Simulation summary

When orthorhombic InAlAsSb [Pmm2, no. 25] is calculated with DFT-PBEsol, the conventional cell volume is 113.6 Å³ and the number of formula units Z is 1.

When Hf2AsP [R3m] is calculated with DFT-PBEsol, the conventional cell volume (hexagonal axes) is 219.6 Å³, the number of atoms in the cell is 12 and the volume per atom is 18.30 Å³.

We ran PET-MAD-S 1.6 (machine-learned potential) on rhombohedral Hg$_2$Pb$_2$S$_3$Te [R3m, no. 160] and found that its conventional cell volume (hexagonal axes) is 784.2 Å³ and its number of formula units Z is 3.

We ran DFT-PBEsol on monoclinic BiCeLi$_3$As [C2/m, no. 12] and found that its conventional cell volume (Z = 4) is 486.0 Å³.

When tetragonal Sn$_8$CSi [I$\bar{4}$, no. 82] is calculated with DFT-PBEsol, the conventional cell volume (Z = 2) is 569.1 Å³ and the volume per atom is 28.46 Å³.

We ran DFT-PBEsol on AlGa2AsO7 [Cm] and found that its conventional cell volume (22 atoms) is 248.3 Å³.

When tetragonal PuThH$_5$ [P4/mmm, no. 123] is calculated with DFT-r2SCAN, the conventional cell volume is 79.80 Å³ and the number of atoms in the cell is 7.

We ran vdW-DF2 on tetragonal In$_2$AuPt$_{11}$Sc$_2$ [I4/mmm, no. 139] and found that its conventional cell volume (32 atoms) is 582.6 Å³.

We ran DFT-PBEsol on orthorhombic Hg$_2$MgSe$_3$ [Imm2, no. 44] and found that its conventional cell volume (Z = 2) is 334.6 Å³.

We ran DFT-r2SCAN on hexagonal AlZrMg$_{14}$ [P$\bar{6}$m2, no. 187] and found that its conventional cell volume is 352.3 Å³ and its number of atoms in the cell is 16.

We ran DFT-PBEsol on Ta5Mn4Ir [P4/mmm] and found that its conventional cell volume is 142.6 Å³ and its number of atoms in the cell is 10.

We ran DFT-PBEsol on trigonal Zn$_2$CaSb$_2$ [P$\bar{3}$m1, no. 164] and found that its conventional cell volume (5 atoms) is 124.3 Å³.

When Ca2N2S [C2/c] is calculated with DFT (LDA), the conventional cell volume is 327.1 Å³, the number of formula units Z is 4 and the volume per atom is 16.36 Å³.

When tetragonal ordered Cs$_{2.5}$K$_{0.5}$Au$_2$ [I4/m, no. 87] is calculated with DFT-PBE, the conventional cell volume (20 atoms) is 1132 Å³.

We ran r2SCAN+SOC on ZrPt2Cu [I4/mmm] and found that its conventional cell volume (Z = 2) is 125.1 Å³.

When monoclinic NiP2 [C2/c] is calculated with PET-OMat-S (machine-learned potential), the conventional cell volume (Z = 4) is 178.8 Å³.